Computed values

* Y$_{6}$RhS$_{4}$ [No. 63]: r²SCAN bulk modulus 85 GPa
* NiPt$_{4}$Cu [No. 123]: r²SCAN mean Bader basin volume (Ni) 9.6 Å³, mean Bader basin volume (Pt) 16.0 Å³, mean Bader basin volume (Cu) 10.1 Å³
* indium phosphide/In$_{0.1875}$Al$_{0.75}$Ga$_{0.0625}$As grown on InP(001): HSE06+SOC electron barrier from the first layer into the second 0.482 eV, hole barrier from the first layer into the second -0.151 eV, calculated first layer's gap 1.384 eV, calculated second layer's gap 1.716 eV
* Bi$_{4}$Sb$_{2}$S$_{9}$ [No. 15], Mössbauer hyperfine parameters of 121Sb: r2SCAN+rVV10 isomer shift against InSb (Sb) -6.30 mm/s, quadrupole coupling (Sb) 7.67 mm/s, field gradient Vzz (Sb) -17.5 ×10²¹ V/m², field gradient's asymmetry (Sb) 0.30